DFT results

## Ag2CaBa2 (space group P4/mbm)
r²SCAN results
remark: metallic, and in good metals electrons carry most of the heat
ratio of bulk modulus to shear modulus: 2.13
longitudinal acoustic velocity: 2.77 km s⁻¹
speed of sound (transverse waves): 1.49 km s⁻¹
mean sound velocity v_m: 1.66 km s⁻¹
Debye temp.: 149 K
κ_min: 0.29 W/(m K)

## YAB (YAB), Eu on the Y site
r2SCAN with HSE06 band edges results
emission FWHM at 300 K for hole capture in charge state -1: 0.67 eV